DFT results

With r2SCAN+rVV10, we obtain for Tm2O2(CN2) [P-3m1] (remark: 4f moments left out) a magnetic moment per formula unit of 0.00 μB. With DFT (r2SCAN), we obtain for LiW2BO8 [Pnn2] a magnetic moment per formula unit of 0.00 μB. Calculations on VHgNaO4 [Cmcm] with PBE+U yield a magnetic moment per formula unit of 0.00 μB. Calculations on CuAu-I ordered GaInAs2 [P-4m2] with r2SCAN+rVV10 yield a magnetic moment per formula unit of 0.00 μB. Calculations on ScCr2As2 [I4/mmm] with r2SCAN+rVV10 yield a magnetic moment per formula unit of 0.00 μB. Calculations on MnGeS2 [Pmmm] with rSCAN yield a magnetic moment per formula unit of 0.00 μB. Calculations on Ga4Pt2Ir2Y3 [Immm] with DFT-PBE yield a magnetic moment per formula unit of 0.00 μB. Calculations on Mn4SnSe2Te3 [I-4m2] with mBEEF (remark: another spin order may be lower) yield a magnetic moment per formula unit of 20.0 μB. With hybrid DFT (HSE06), we obtain for H4CoNBr3 [P6_3] (remark: another spin order may be lower) a magnetic moment per formula unit of 3.00 μB. Calculations on CrSr2O3 [Immm] with r2SCAN+U yield a magnetic moment per formula unit of 0.00 μB. Calculations on Co2USi2 [Fmmm] with DFT (LDA) yield a magnetic moment per formula unit of 0.00 μB. With DFT (r2SCAN), we obtain for UCs2O4 [I4/mmm] a magnetic moment per formula unit of 0.00 μB.